Simulation summary

Formula; Space group; Case; Method; Result
Au₃Sn₆BiSb₂; C2/m, No. 12; under uniaxial strain of -1.5% in the [001] direction; HISS; "density of states within about 0.4 eV of the Fermi level 0.373 states/eV per atom; energy relative to the unstrained cell 0.931 meV/atom; uniaxial stress, positive in tension -0.887 GPa"
Ge₃As₄; Fd-3m, No. 227; -; r²SCAN; "density of states within about 0.4 eV of the Fermi level 0.511 states/eV per atom; highest zone-centre vibration of the computed cell 218.6 cm⁻¹"